AM05 gives Ag3PO4 in #218 a volume of the unit cell of 216.3 Å³ and a number of atoms in the cell of 16.
GGA-PBEsol gives wurtzite InAs in #186 a conventional cell volume (4 atoms) of 112.9 Å³.
GGA-PBEsol predicts that RhRuCaAs2 in #119 has a unit cell volume of 177.1 Å³, a number of atoms in the cell of 10 and a volume per atom of 17.71 Å³.
r²SCAN predicts that Ga2Ir3La in #191 has a unit cell volume of 106.0 Å³ and a number of formula units Z of 1.
B3LYP predicts that Li2TiGeO5 in P4/nmm has a unit cell volume (18 atoms) of 198.0 Å³ and a volume per atom of 11.00 Å³.
r²SCAN predicts that Nb2TaHfC2N2 in #139 has a volume of the conventional unit cell (16 atoms) of 178.9 Å³.
r2SCAN+rVV10 predicts that C10H10N4 in #2 has a unit-cell volume (48 atoms) of 421.4 Å³.
r²SCAN gives AlInPt in #166 a unit cell volume (hexagonal axes) of 351.4 Å³, a number of atoms in the cell of 18 and a volume per atom of 19.52 Å³.
MACE-MPA-0 (machine-learned potential) gives CaS2 in #71 a conventional cell volume (6 atoms) of 142.4 Å³.
HSE predicts that SrCaMgAsSb in Cmc21 has a conventional cell volume (20 atoms) of 592.5 Å³.
PET-MAD-S 1.6+D3(BJ) (machine-learned potential) gives CaFe2O4-type In2SrO4 a unit cell volume of 368.1 Å³, a number of formula units Z of 4 and a volume per atom of 13.15 Å³.
r2SCAN50 predicts that HfPbS3 in #221 has a unit-cell volume (5 atoms) of 117.7 Å³.
r2SCAN+U predicts that RbLaPuCl6 in P-31c has a unit cell volume (18 atoms) of 660.4 Å³ and a volume per atom of 36.69 Å³.
GGA-PBEsol predicts that Bi2SnBa2 in #71 has a conventional cell volume of 366.8 Å³ and a number of atoms in the cell of 10.
r2SCAN+rVV10 gives Ba2AsCl in #166 a unit cell volume (hexagonal axes) of 430.6 Å³ and a number of formula units Z of 3.
r²SCAN predicts that Sc2TiBeC4 in Immm has a cell volume V (16 atoms) of 165.8 Å³.
r²SCAN predicts that Ga3Mn2 in #139 has a cell volume (Z = 2) of 145.4 Å³.
r2SCAN+rVV10 gives C6H6BNO4 in #14 a cell volume of 691.9 Å³ and a number of atoms in the cell of 72.
r²SCAN predicts that Al5SrBa4Ge in #187 has a volume of the conventional unit cell (Z = 1) of 336.9 Å³.
r2SCAN+rVV10 gives Sc5Sb2Te2 in #64 a conventional cell volume of 843.5 Å³ and a number of formula units Z of 4.
r²SCAN predicts that Ti2VMoC4 in R3m has a volume of the conventional unit cell (hexagonal axes, 24 atoms) of 236.5 Å³.
r²SCAN predicts that La3Bi2Ga3O12 in I41/acd has a unit-cell volume (160 atoms) of 2357 Å³ and a volume per atom of 14.73 Å³.
PET-OMat-S (machine-learned potential) gives PtFe3Na3O8 in #166 (remark: not the ground state) a volume of the conventional unit cell (hexagonal axes) of 534.4 Å³, a number of atoms in the cell of 45 and a volume per atom of 11.88 Å³.
MS-PBEl gives Cs2NaIrCl6 in P-3m1 a unit-cell volume (10 atoms) of 334.0 Å³.
r²SCAN predicts that Al2PdZr in #63 has a unit-cell volume (16 atoms) of 272.6 Å³.
MACE-MPA-0 (machine-learned potential) gives AuAgCu10 in #12 a unit cell volume of 313.9 Å³ and a number of atoms in the cell of 24.
GGA-PBEsol predicts that Cu6SeTe5 in #8 has a volume of the unit cell (Z = 2) of 549.1 Å³.
PBE+D3(BJ) predicts that InTe in #160 has a unit cell volume (hexagonal axes) of 422.1 Å³, a number of atoms in the cell of 12 and a volume per atom of 35.18 Å³.
PET-MAD-S 1.6 (machine-learned potential) gives CsCdTlP2 in C2/m a cell volume (Z = 4) of 641.2 Å³ and a volume per atom of 32.06 Å³.
r2SCAN+rVV10 predicts that Ag2CaSrCl6 in #146 has a unit cell volume (hexagonal axes) of 789.3 Å³ and a number of atoms in the cell of 30.
SevenNet-l3i5 (machine-learned potential) gives Ga12Fe in #204 a unit cell volume (Z = 2) of 451.3 Å³.
r2SCAN+U+rVV10 predicts that VI2 in #60 has a conventional cell volume of 377.2 Å³ and a number of formula units Z of 4.